First-principles data

CaCu₂Sb₂ (P4/nmm, tetragonal) by r2SCAN -> number of 3d electrons per copper atom in filled states 9.8, centre of gravity of the occupied Cu 3d states with respect to the Fermi energy -3.31 eV, number of 5s electrons per antimony atom in filled states 1.7, centre of gravity of the occupied Sb 5s states with respect to the Fermi energy -9.76 eV, number of 5p electrons per antimony atom in filled states 4.1, centre of gravity of the occupied Sb 5p states with respect to the Fermi energy -3.44 eV
HfNbMo (I4mm, tetragonal) by r2SCAN -> number of 5d electrons per hafnium atom in filled states 2.9, centre of gravity of the occupied Hf 5d states with respect to the Fermi energy -1.73 eV, number of 4d electrons per niobium atom in filled states 4.2, centre of gravity of the occupied Nb 4d states with respect to the Fermi energy -1.79 eV, number of 4d electrons per molybdenum atom in filled states 5.4, centre of gravity of the occupied Mo 4d states with respect to the Fermi energy -1.84 eV
InNbF₆ (R3̄, rhombohedral) by r2SCAN -> number of 5s electrons per indium atom in filled states 1.9, mean energy of the filled indium 5s states measured from the valence band edge -0.61 eV, number of 5p electrons per indium atom in filled states 0.3, mean energy of the filled indium 5p states measured from the valence band edge -4.70 eV, number of 4d electrons per niobium atom in filled states 2.2, mean energy of the filled niobium 4d states measured from the valence band edge -5.70 eV
Y₂PtCuAl₄ (Amm2, orthorhombic) by r2SCAN -> number of 3p electrons per aluminum atom in filled states 2.3, centre of gravity of the occupied Al 3p states with respect to the Fermi energy -3.10 eV